We ran r²SCAN+rVV10 on hexagonal Sc<sub>2</sub>AsSe (No. 194) and found that its G is 61 GPa and its Young modulus is 150 GPa.

When orthorhombic Ti<sub>2</sub>Mg<sub>2</sub>SrO<sub>7</sub> (No. 44) is calculated with DFT-PBEsol, the frequency of the lowest Γ-point optical mode (negative values denote imaginary frequencies) is -129.2 cm^-1, the average high-frequency dielectric constant is 5.001 and the directionally averaged long-wavelength refractive index is 2.236.

We ran DFT (r2SCAN) on cubic TcLiF<sub>6</sub> (No. 225) and found that its atomic volume is 14.6 Å^3/atom.

We ran DFT (r2SCAN) on tetragonal RhNi<sub>3</sub>Ca<sub>2</sub>Ge<sub>4</sub> (No. 115) (remark: metallic, and in good metals electrons carry most of the heat) and found that its K/μ is 2.15, its speed of sound (longitudinal) is 5.28 km s⁻¹, its shear-wave speed c<sub>s</sub> is 2.83 km s⁻¹, its mean acoustic wave velocity is 3.16 km s⁻¹, its Debye temperature θ<sub>D</sub> is 371 K and its amorphous limit of the lattice thermal conductivity is 0.94 W m-1 K-1.

We ran DFT (r2SCAN) on tetragonal CoNb<sub>4</sub>Si (No. 124) and found that its superconducting gap Δ is 0.97 meV, its spread in the pairing gap Δ is 33 %, its London penetration length is 95 nm, its coherence length is 27 nm, its γ (with electron-phonon mass enhancement) is 23 mJ/(K² mol of formula units) and its total density of states at E<sub>F</sub> (spin up + spin down) is 0.94 per eV per atom.

When the a-Hf<sub>0.8</sub>Y<sub>0.2</sub>O<sub>1.38</sub>N<sub>0.35</sub>/GaN interface is calculated with DFT (r2SCAN) (remark: a learned potential made the glass), the gate insulator density ρ<sub>ins</sub> is 8.505 g/cm³ and the ε<sub>inf</sub> (insulator) is 4.667.

We ran r²SCAN+rVV10 with HSE06 band edges on P3121 BaZnO2(01-12) on I-42d AgInS2(101) and found that its valence band step from AgInS<sub>2</sub> to BaZnO<sub>2</sub> is -1.19 eV and its conduction band step from AgInS<sub>2</sub> to BaZnO<sub>2</sub> is 1.33 eV.

When Ac4CoBr5 (Immm) is calculated with r²SCAN+rVV10, the calculated SOC-corrected band gap is 0.00 eV.

We ran r²SCAN+D3(BJ) on monoclinic SnCuO<sub>2</sub> (No. 12) ((010) in-plane biaxial strain of -4.5%, no out-of-plane cell relaxation) (remark: doubtful) and found that its elastic strain energy is 27.56 meV/atom.

We ran r²SCAN with spin–orbit coupling on tetragonal CdKSb (No. 129) (remark: The undoped crystal's own electrons and holes change the coefficient by 10 μV/K or more up to 10²⁰ per cm³ at 300 K, up to 10²⁰ at 600 K and up to 10²⁰ at 900 K, and the second set's often at heavier doping and lower temperature too. Those values, of which some even have their sign reversed, hang on the gap, and on giving electrons and holes the same relaxation time. r2SCAN usually makes a gap too narrow. HSE06 gives these bands a gap of 0.14 eV) and found that its thermopower of the undoped material at 300 K assuming DOS-proportional scattering is -120 μV/K, its thermopower of the undoped material at 600 K assuming DOS-proportional scattering is -111 μV/K and its thermopower of the undoped material at 900 K assuming DOS-proportional scattering is -103 μV/K.

When Zn4Sn2TeSe5 (C2/m) is calculated with DFT-PBEsol, the frequency of the lowest Γ-point optical mode (negative values denote imaginary frequencies) is 40.41 cm^-1.

We ran DFT (r2SCAN) on cubic AcAs (No. 225) (temperature: 300) and found that its phonon thermal conductivity along the c axis at 300 K from r2SCAN Boltzmann transport calculations is 10.05 W m-1 K-1.

When Mg2Co2Ga3 (C2/m) is calculated with MS-PBEl, the D(E) averaged from about 0.4 eV below to about 0.4 eV above E<sub>F</sub> is 0.572 states/eV per atom.

When hexagonal AgY<sub>3</sub>SiS<sub>7</sub> (No. 173) (300 K) is calculated with DFT (r2SCAN), the median group velocity v<sub>g</sub> of the heat carriers in the most thermally resistive direction is 1.9 km s⁻¹ and the median heat-carrier lifetime in the least thermally conductive direction is 7.8 ps.

We ran r²SCAN shifted to the HSE06 gap on KLiHfO3 (Cmcm) and found that its index of refraction for a-polarized light (589 nm) is 1.88, its b-axis refractive index at 589 nm is 1.76 and its refractive index along the c axis at 589 nm is 1.83.

We ran DFT (r2SCAN) on tetragonal CdMgPbO<sub>4</sub> (No. 91) and found that its bulk modulus K is 127 GPa.

When cubic Rh<sub>4</sub>MgY (No. 216) is calculated with DFT (r2SCAN) (remark: metallic, and in good metals electrons carry most of the heat), the electronic part of the thermal conductivity at 300 K derived from the electrical resistivity via the W–F law is 24 W m-1 K-1, the K/μ is 2.54, the speed of sound (longitudinal) is 5.42 km s⁻¹, the shear-wave speed c<sub>s</sub> is 2.76 km s⁻¹, the mean acoustic wave velocity is 3.09 km s⁻¹, the Debye temperature θ<sub>D</sub> is 359 K and the amorphous limit of the lattice thermal conductivity is 0.93 W m-1 K-1.

When the (11-20) surface of Ti4AuInC2 (P-6m2) (7.7 Å film) is calculated with hybrid DFT (HSE06), the calculated band gap is 0.00 eV.

We ran DFT (r2SCAN) on orthorhombic V<sub>2</sub>B<sub>3</sub> (No. 63) and found that its electrical resistivity at 300 K is 13.0 uOhm cm.

We ran DFT (r2SCAN) on MgWSiO6 (P312) and found that its E<sub>f</sub> is -2.58 eV per atom.

We ran hybrid DFT (HSE06) on the (100) tetragonal PdCoP surface (No. 129) (7.1 Å thin film) (remark: doubtful: it includes the strain energy of another functional's geometry) and found that its surface formation energy is 1.84 J/m^2.

When InRhNi2B (P4/mmm) is calculated with DFT (r2SCAN) (remark: metallic, and in good metals electrons carry most of the heat), the K/μ is 3.55, the speed of sound (longitudinal) is 5.37 km s⁻¹, the shear-wave speed c<sub>s</sub> is 2.43 km s⁻¹, the mean acoustic wave velocity is 2.74 km s⁻¹, the Debye temperature θ<sub>D</sub> is 352 K and the amorphous limit of the lattice thermal conductivity is 1.1 W m-1 K-1.

We ran DFT (r2SCAN) on pyrochlore-type Zr<sub>2</sub>La<sub>2</sub>O<sub>7</sub> and found that its average on-site force constant of La is 182 N/m, its average on-site force constant of Zr is 321 N/m and its average on-site force constant of O is 167 N/m.

We ran SevenNet-l3i5 (machine-learned potential) on tetragonal Ni<sub>2</sub>ZrSiGe (No. 123) (2:2 superlattice) and found that its VRH shear modulus G is 42.45 GPa, its aggregate Young's modulus Y (VRH) is 116.8 GPa, its ν<sub>H</sub> is 0.376, its polycrystalline longitudinal elastic wave velocity v<sub>l</sub> is 5.485 km s⁻¹, its polycrystalline transverse sound velocity is 2.448 km s⁻¹ and its Debye temperature Θ<sub>D</sub> from the average sound velocity is 337.2 K.